1. Bi4Ge3O12 in I-43d, Al on Ge's site: r2SCAN with HSE06 band edges (remark: further charges may be stable) number of unpaired electrons in the 0 charge state 1, number of unpaired electrons in the -1 charge state 0.00